Simulation summary

BaTe2 [I4/mcm], at 300 K by r2SCAN+rVV10 → cubic anharmonic force as a percentage of the harmonic force at classical thermal displacements 23, percent 4-phonon contribution to τ⁻¹ of heat-carrying phonons 10, 100 × κ_C/(κ_P + κ_C) 6
delafossite silver indium oxide [R3̄m, #166] by SOGGA → lowest q = 0 optical phonon frequency ν_opt (minus sign if imaginary) 83.28 cm^-1
(102) Ca₅Zn₂In surface [I4/mcm, #140], CaZn-terminated, with Ca beneath by r2SCAN meta-GGA → vacuum work function 3.04 eV
Tl4Br3Cl [P2/c] by r2SCAN+rVV10 → calculated direct gap E_g,dir with spin-orbit coupling included 2.09 eV
C₈H₃₂N₄O₁₆P₄ [I4̄, #82], 4 GPa by r2SCAN+D3(BJ) → directionally averaged hole effective mass (harmonic mean) 5.633 m_0
PbCdSe₂ [P4/mmm, #123], keeping the PbHgSe₂ lattice by DFT (PBEsol) → average DOS within approximately ±0.2 eV of the Fermi level 0.347 states/eV per atom
MgB₇(001) contacted by PaN(111) by r2SCAN+rVV10 with HSE06 band edges (remark: this method failed a lab check: a barrier's change between two metals on one substrate) → electron Schottky barrier 0.576 eV, hole Schottky barrier 1.58 eV
CsRbAu₂H₆ [I4̄m2, #119] by DFT (PBEsol) → average ε_∞ 5.400, directionally averaged long-wavelength refractive index 2.324, n_e − n_o -0.217
Ag₂Al₂SSe₃ [C2, #5] by MACE-MPA-0 (machine-learned potential) → lowest q = 0 optical phonon frequency ν_opt (minus sign if imaginary) 27.46 cm^-1
Na₂Cd₂OsO₆ [C2/m, #12] by r2SCAN meta-GGA → energy above the convex hull 83 meV per atom, E_coh per atom 4.02 eV/atom, D_calc 6.23 g cm⁻³, ΔE_f with SOC -1.348 eV/atom
LaRhPtAs₂ [P4/nmm, #129] by r2SCAN meta-GGA → occupation n_4d per Rh atom 8.3, DOS-weighted average of E − E_F over occupied Rh 4d states -2.72 eV, occupation n_4s per As atom 1.6, DOS-weighted average of E − E_F over occupied As 4s states -11.79 eV, occupation n_4p per As atom 3.5, DOS-weighted average of E − E_F over occupied As 4p states -4.38 eV
Ca₃Fe₂N₄ [Imm2, #44], T = 300 K by r2SCAN meta-GGA → median mean free path of heat-carrying phonons 15 nm, median heat-carrier speed 2.9 km s⁻¹, median τ of heat-carrying phonons 5.5 ps